Computed values

Boltzmann equation in r2SCAN gives ZnSiN2 (I-42d) (temperature: 300) a Tr(κ<sub>L</sub>)/3 (r2SCAN, T = 300 K) of 54.1 W m-1 K-1, a r2SCAN BTE phonon thermal conductivity κ<sub>ph</sub> in the direction of poorest heat conduction at 300 K of 52.26 W m-1 K-1, a ratio of maximum to minimum directional lattice thermal conductivity at 300 K from the Boltzmann transport equation with the r2SCAN functional of 1.11, an average phonon broadening relative to mode frequency at 300 K from the BTE with the r2SCAN functional of 0.71 % and a wave-like tunneling fraction of the lattice thermal conductivity at 300 K from the Boltzmann transport equation with r2SCAN of 0.34 %.
r2SCAN gives SrCa3Si2 (Pmc21) a hole effective mass along c of 0.30 mₑ, a hole mass along the a-axis of 1.9 mₑ and a m<sub>h</sub>* along b of 3.6 mₑ.
r2SCAN+rVV10 predicts that the YScRuAg (110) surface (P4mm, tetragonal) (9.3-Å-thick slab) has a work function φ of 3.8 eV.
r2SCAN gives VW<sub>2</sub>Pt<sub>8</sub> (C2/m, monoclinic) a net spin moment of 0.0 Bohr magnetons per atom.